Calculated properties

We ran PBEsol+DMFT at 600 K on Co2 Na1 O4 (Pmmn, no. 59) (double counting: following, kelvin: 600) and found that its magnetic ions' share of the states at the poorer edge of the gap by DMFT, taken as 0 if there is no gap or a wide band sets it is 0.0 % and its electronic heat capacity coefficient by DMFT is 25.9 mJ/(mol K²). Experimentally, Co2 Na1 O4 (P63/mmc) has a Sommerfeld coefficient of 49.98 mJ/(mol K²) (approximate value).
We ran PBEsol+DMFT at 600 K with a fixed double counting on Ti3TlH3 (Pm-3n) (double counting: fixed, kelvin: 600) and found that its magnetic ions' share of the states at the poorer edge of the gap by DMFT, taken as 0 if there is no gap or a wide band sets it is 0.0 % and its electronic heat capacity coefficient by DMFT is 19.6 mJ/(mol K²).
When hollandite KV4O8 (double counting: following, kelvin: 600) is calculated with PBEsol+DMFT at 600 K, the magnetic ions' share of the states at the poorer edge of the gap by DMFT, taken as 0 if there is no gap or a wide band sets it is 0.0 % and the electronic heat capacity coefficient by DMFT is 117 mJ/(mol K²).
We ran PBEsol+DMFT at 600 K with a fixed double counting on Ni1 S6 Ti3 (R-3, no. 148) and found that its magnetic ions' share of the states at the poorer edge of the gap by DMFT, taken as 0 if there is no gap or a wide band sets it is 0.0 % and its electronic heat capacity coefficient by DMFT is 14 mJ/(mol K²). As measured, Ni0.3333TiS2 (alloy) has a Sommerfeld coefficient of 10 mJ/(mol K²).
We ran PBEsol+DMFT at 600 K on NaTi2O4 (Fd-3m) (double counting: following, kelvin: 600) and found that its magnetic ions' share of the states at the poorer edge of the gap by DMFT, taken as 0 if there is no gap or a wide band sets it is 0.0 % and its electronic heat capacity coefficient by DMFT is 13.3 mJ/(mol K²).
We ran PBEsol+DMFT at 600 K on La1 O4 Sr1 Ti1 (C2/m, no. 12) and found that its magnetic ions' share of the states at the poorer edge of the gap by DMFT, taken as 0 if there is no gap or a wide band sets it is 0.0 % and its electronic heat capacity coefficient by DMFT is 26.6 mJ/(mol K²).
We ran PBEsol+DMFT at 600 K with a fixed double counting on Co1 Ni1 Se4 (P2_1/c, no. 14) (double counting: fixed, kelvin: 600) and found that its magnetic ions' share of the states at the poorer edge of the gap by DMFT, taken as 0 if there is no gap or a wide band sets it is 0.0 % and its electronic heat capacity coefficient by DMFT is 22.2 mJ/(mol K²).
When Na2 O3 Rh1 (C2/m, no. 12) (double counting: following, kelvin: 600) is calculated with PBEsol+DMFT at 600 K, the magnetic ions' share of the states at the poorer edge of the gap by DMFT, taken as 0 if there is no gap or a wide band sets it is 0.0 % and the electronic heat capacity coefficient by DMFT is 30.6 mJ/(mol K²).
We ran PBEsol+DMFT at 600 K with a fixed double counting on Re1 Ti5 V2 (I4/mmm, no. 139) (double counting: fixed, kelvin: 600) and found that its magnetic ions' share of the states at the poorer edge of the gap by DMFT, taken as 0 if there is no gap or a wide band sets it is 0.0 % and its electronic heat capacity coefficient by DMFT is 65.6 mJ/(mol K²).
When rutile-type RhO2 (double counting: following, kelvin: 600) is calculated with PBEsol+DMFT at 600 K, the magnetic ions' share of the states at the poorer edge of the gap by DMFT, taken as 0 if there is no gap or a wide band sets it is 0.0 % and the electronic heat capacity coefficient by DMFT is 6.3 mJ/(mol K²).
When Ga1 Ni1 V6 (Pm-3, no. 200) (double counting: fixed, kelvin: 600) is calculated with PBEsol+DMFT at 600 K with a fixed double counting, the magnetic ions' share of the states at the poorer edge of the gap by DMFT, taken as 0 if there is no gap or a wide band sets it is 0.0 % and the electronic heat capacity coefficient by DMFT is 59.2 mJ/(mol K²).
When Al1 Ge1 H2 Ti6 (Fm-3m, no. 225) (double counting: fixed, kelvin: 600) is calculated with PBEsol+DMFT at 600 K with a fixed double counting, the magnetic ions' share of the states at the poorer edge of the gap by DMFT, taken as 0 if there is no gap or a wide band sets it is 0.0 % and the electronic heat capacity coefficient by DMFT is 42 mJ/(mol K²).
When NiV2S4 (Fd-3m) (double counting: fixed, kelvin: 600) is calculated with PBEsol+DMFT at 600 K with a fixed double counting, the magnetic ions' share of the states at the poorer edge of the gap by DMFT, taken as 0 if there is no gap or a wide band sets it is 0.0 % and the electronic heat capacity coefficient by DMFT is 25.2 mJ/(mol K²).
When Ca2 O4 Ru1 (Cmce, no. 64) is calculated with PBEsol+DMFT at 600 K, the magnetic ions' share of the states at the poorer edge of the gap by DMFT, taken as 0 if there is no gap or a wide band sets it is 0.0 % and the electronic heat capacity coefficient by DMFT is 46.9 mJ/(mol K²).
When Na1 O4 Rh2 (Fd-3m, no. 227) (double counting: following, kelvin: 600) is calculated with PBEsol+DMFT at 600 K, the magnetic ions' share of the states at the poorer edge of the gap by DMFT, taken as 0 if there is no gap or a wide band sets it is 0.0 % and the electronic heat capacity coefficient by DMFT is 32.2 mJ/(mol K²).
When Ca2 O8 Rh3 (R-3m, no. 166) (double counting: following, kelvin: 600) is calculated with PBEsol+DMFT at 600 K, the magnetic ions' share of the states at the poorer edge of the gap by DMFT, taken as 0 if there is no gap or a wide band sets it is 0.0 % and the electronic heat capacity coefficient by DMFT is 38 mJ/(mol K²).
We ran PBEsol+DMFT at 600 K on Co4 Cu3 Na1 O12 (Im-3, no. 204) (double counting: following, kelvin: 600) and found that its magnetic ions' share of the states at the poorer edge of the gap by DMFT, taken as 0 if there is no gap or a wide band sets it is 0.0 % and its electronic heat capacity coefficient by DMFT is 114 mJ/(mol K²).
We ran PBEsol+DMFT at 600 K with a fixed double counting on Ni5Sb (C2/m) (double counting: fixed, kelvin: 600) and found that its magnetic ions' share of the states at the poorer edge of the gap by DMFT, taken as 0 if there is no gap or a wide band sets it is 0.0 % and its electronic heat capacity coefficient by DMFT is 21.6 mJ/(mol K²).
We ran PBEsol+DMFT at 600 K with a fixed double counting on K1 Se2 Ti1 (R-3m, no. 166) (double counting: fixed, kelvin: 600) and found that its magnetic ions' share of the states at the poorer edge of the gap by DMFT, taken as 0 if there is no gap or a wide band sets it is 0.0 % and its electronic heat capacity coefficient by DMFT is 18.8 mJ/(mol K²).
When TiNi4P2 (P42/mnm) (double counting: fixed, kelvin: 600) is calculated with PBEsol+DMFT at 600 K with a fixed double counting, the magnetic ions' share of the states at the poorer edge of the gap by DMFT, taken as 0 if there is no gap or a wide band sets it is 0.0 % and the electronic heat capacity coefficient by DMFT is 23.8 mJ/(mol K²).
When NiTa3S6 (Cm) (double counting: fixed, kelvin: 600) is calculated with PBEsol+DMFT at 600 K with a fixed double counting, the magnetic ions' share of the states at the poorer edge of the gap by DMFT, taken as 0 if there is no gap or a wide band sets it is 0.0 % and the electronic heat capacity coefficient by DMFT is 38 mJ/(mol K²).
We ran PBEsol+DMFT at 600 K on LaCoI (P-3m1) (double counting: following, kelvin: 600) and found that its magnetic ions' share of the states at the poorer edge of the gap by DMFT, taken as 0 if there is no gap or a wide band sets it is 0.0 % and its electronic heat capacity coefficient by DMFT is 14.1 mJ/(mol K²).
When CaRhO3 (Cmcm) (double counting: following, kelvin: 600) is calculated with PBEsol+DMFT at 600 K, the magnetic ions' share of the states at the poorer edge of the gap by DMFT, taken as 0 if there is no gap or a wide band sets it is 0.0 % and the electronic heat capacity coefficient by DMFT is 20.0 mJ/(mol K²).
When Co8RuS8 (Fm-3m) is calculated with PBEsol+DMFT at 600 K with a fixed double counting, the magnetic ions' share of the states at the poorer edge of the gap by DMFT, taken as 0 if there is no gap or a wide band sets it is 0.0 % and the electronic heat capacity coefficient by DMFT is 31 mJ/(mol K²).